r2SCAN+rVV10 run on trigonal thallous selenide (Tl2Se) in P-3m1 finished: net magnetic moment = 0.00 μB per formula unit
r2SCAN+U run on pyrochlore Lu2V2O7 in Fd-3m finished: total spin moment = 2.00 μB/formula unit
LDA run on trigonal Mg2FeClBr5 in P3m1 (remark: another spin order may be lower) finished: magnetic moment = 4.00 μB/formula unit
r²SCAN run on rhombohedral Cs2CuCr3F12 in R-3m (remark: another spin order may be lower) finished: total spin moment per formula unit = 9.56 μB
r2SCAN+rVV10 run on NaBa2IO6 in Fm-3m finished: net moment = 0.00 μB per formula unit
r²SCAN run on orthorhombic YNiGa2 in Cmcm finished: net moment = 0.00 μB/formula unit
r²SCAN run on Li2MgZrS4 in C2/m finished: total spin moment = 0.00 μB/formula unit
GGA-PBEsol run on hexagonal ZrFe6Si5Ge in P-6m2 (remark: not the ground state) finished: net moment = 7.37 μB/formula unit